Simulation summary

| compound | space group | functional | RPA-calculated Th mass loading per unit volume [g/cm3] |
|---|---|---|---|
| Th3AsN3 | R-3 | derived from the RPA on the volume (on r2SCAN's orbitals) | 7.61 |